Simulation summary

At the DFT (r2SCAN) level, V2Co3Pt (Cmmm) shows a magnitude of the Co spin magnetic moment with spin-orbit coupling of 1.51 Bohr magnetons.
According to DFT (r2SCAN), V5Cr4Pd (P4/mmm) has an interband ε_2 averaged over 800–2500 nm of 38.
According to r²SCAN+rVV10, orthorhombic YSbTe (Pnma) has a VBM-referenced center of mass of the occupied Te 5s partial DOS of -11.41 eV, a n(Te 5p) per atom summed over filled states of 4.5 and a VBM-referenced center of mass of the occupied Te 5p partial DOS of -2.94 eV.
At the DFT (r2SCAN) level, tetragonal K4UO2(PO4)2 (P42/nmc) shows a principal EFG component V_zz at the K site of 1.47 ×10²¹ V/m², a K-site field-gradient asymmetry parameter of 0.37, a magnitude of the K quadrupole coupling constant of 2.14 MHz, a highest K NQR frequency of 1.10 MHz, a principal EFG component V_zz at the U site of 94.3 ×10²¹ V/m² and a U-site field-gradient asymmetry parameter of 0.00.
At the DFT-LDA level, monoclinic SnSi3 (P2/m) shows an atomic volume of 22.5 Å³ per atom.
At the MACE-MPA-0 (machine-learned potential) level, La4Hf2O (I4/mmm) shows an atomic volume of 28.9 Å³ per atom.
At the DFT (r2SCAN) level, tetragonal Ba2SnPbO6 (P4/mmm) shows an average DOS within approximately ±0.2 eV of the Fermi level of 0.083 states/eV per atom.
According to DFT (r2SCAN), Li4TaO5 (I4/m) has a magnetic moment of 0.10 μB per atom.
According to r²SCAN+rVV10, non-crystalline Hf0.78Y0.22O0.81N0.72 (remark: a learned potential made the glass) has a 300 K min. thermal conductivity (Cahill-Pohl) of 0.87 W/mK, a Cahill–Pohl κ_min in the high-temperature limit of 0.95 W/mK, a longitudinal sound velocity of 4.77 km/s and a transverse speed of sound of 2.50 km/s.
At the r²SCAN + spin-orbit coupling level, n-type carriers in orthorhombic Ag2HgSiO4 (Fmm2) (remark: The undoped crystal's own electrons and holes change the coefficient by 10 μV/K or more up to 10¹⁹ per cm³ at 300 K, up to 10¹⁹ at 600 K and up to 10²⁰ at 900 K, and the second set's often at heavier doping and lower temperature too. Those values hang on the gap, and on giving electrons and holes the same relaxation time. r2SCAN usually makes a gap too narrow. HSE06 gives these bands a gap of 1.09 eV) shows a maximum PF/τ at 300 K with a Seebeck coefficient of at least 100 μV/K in magnitude of 2.1 ×10¹⁰ W/(m K² s).
According to DFT (r2SCAN), triclinic Pd2Pt4Sb (P1) has an average atomic basin volume of palladium from Bader analysis of 14.7 Å³, an average atomic basin volume of platinum from Bader analysis of 16.7 Å³ and an average atomic basin volume of antimony from Bader analysis of 15.1 Å³.
At the PET-OMat-S (machine-learned potential) level, rhombohedral In7NP6 (R3m) shows an atomic volume of 24.9 Å³ per atom.